formula & space group & theory & remark & result \\
\hline
Cu$_3$MgFe$_2$O$_8$ & R$\bar{3}$m, #166 & DFT-r2SCAN & - & hull distance 4 meV per atom; cohesive energy (E$_{coh}$) 4.62 eV/atom; N(E$_F$) 0.30 per eV per atom; band-structure Sommerfeld coefficient γ$_{band}$ 9.9 mJ/(mol K²); mass density 5.35 g/cm3 \\
SrV$_4$O$_{10}$ & P$\bar{1}$, #2 & r²SCAN, quasi-harmonic to first order, at constant pressure, with the electrons' part, if any & - & heat capacity at constant pressure at 300 K (r2SCAN) 278 J/(mol K) \\
Ir$_2$Rh & Immm, #71 & DFT-PBEsol & - & lowest optical phonon frequency at Γ (imaginary shown as negative) 132.0 1/cm; mean linear thermal expansivity at 300 K 6.417 ppm/°C; mode-averaged Grüneisen parameter at T = 300 K 2.376; C$_p$ at 300 K 74.13 J/(mol K); absolute entropy at 298.15 K 100.23 J/(mol K) \\
a-Ge$_{46}$In$_6$Se$_{48}$ & - & r²SCAN+rVV10 & a learned potential made the glass & vibrational entropy (300 K) 4.82 k_B per atom; energy of zero-point motion 26.2 meV per atom \\
a-Si$_{0.58}$Al$_{0.42}$O$_{1.347}$N$_{0.296}$ & - & r²SCAN+rVV10 & a learned potential made the glass & vibrational entropy (300 K) 1.55 k_B per atom; energy of zero-point motion 101 meV per atom \\
Ca$_8$Rh$_2$Ge & Cm, #8 & DFT-r2SCAN & - & hull distance 107 meV per atom; cohesive energy (E$_{coh}$) 3.17 eV/atom; N(E$_F$) 0.66 per eV per atom; band-structure Sommerfeld coefficient γ$_{band}$ 17.1 mJ/(mol K²); mass density 3.05 g/cm3 \\
Ba$_3$SrMg$_4$F$_{16}$ & Cm, #8 & DFT-r2SCAN & - & phonon contribution to the entropy (T = 50 K) 60 J/(mol K); phonon contribution to the entropy (T = 100 K) 182 J/(mol K); phonon contribution to the entropy (T = 200 K) 430 J/(mol K); phonon contribution to the entropy (T = 298 K) 622 J/(mol K); phonon contribution to the entropy (T = 600 K) 1008 J/(mol K); phonon contribution to the entropy (T = 1000 K) 1306 J/(mol K) \\
V$_2$MoRu & Fm$\bar{3}$m, #225 & PBEsol+DMFT & - & electronic heat capacity coefficient 5.196 mJ/(mol K²) \\
Au3Ga & Cmcm & DFT-r2SCAN & - & hull distance 23 meV per atom; cohesive energy (E$_{coh}$) 3.37 eV/atom; N(E$_F$) 0.23 per eV per atom; band-structure Sommerfeld coefficient γ$_{band}$ 2.20 mJ/(mol K²); mass density 15.72 g/cm3; energy of formation including the spin-orbit interaction -0.095 eV/atom \\
CrVMoWC2 & P4mm & PBEsol+DMFT & - & electronic heat capacity coefficient 7.074 mJ/(mol K²) \\
Ti$_3$Nb$_2$Si$_4$ & P2$_1$/c, #14 & DFT-r2SCAN & - & hull distance 6 meV per atom; cohesive energy (E$_{coh}$) 5.88 eV/atom; N(E$_F$) 0.20 per eV per atom; band-structure Sommerfeld coefficient γ$_{band}$ 4.32 mJ/(mol K²); mass density 5.40 g/cm3 \\
CsPd$_2$F$_5$ & Imma, #74 & DFT-r2SCAN & - & C$_V$ at 50 K 57.6 J/(mol K); C$_V$ at 100 K 105.6 J/(mol K); C$_V$ at 200 K 155.2 J/(mol K); C$_V$ at 298 K 176.0 J/(mol K); C$_V$ at 600 K 192.8 J/(mol K); C$_V$ at 1000 K 196.8 J/(mol K) \\